## NaS₂ (sodium tetrasulfide) (I-42d, tetragonal), P substituting for S, site 16e at 0.12 0.65 0.65
r2SCAN with HSE06 band edges results
E(0/−1) - E_VBM: 1.63 eV
E_CBM - E(0/−1): 1.46 eV

## columbite-type MgV2O6 (Pbcn), Mo on V's site
HSE06 results
remark: further charges may be stable
E(+1/0) - E_VBM: 2.36 eV
E_CBM - E(+1/0): 1.20 eV